Calculated properties

At the DFT-PBE level, FeNiAl12 (Amm2) shows a unit cell volume (Z = 2) of 426.2 Å³ and a volume per atom of 15.22 Å³. At the DFT-r2SCAN level, Fe1 H2 Ti2 (I4/mmm) shows a unit cell volume (10 atoms) of 93.60 Å³ and a volume per atom of 9.360 Å³.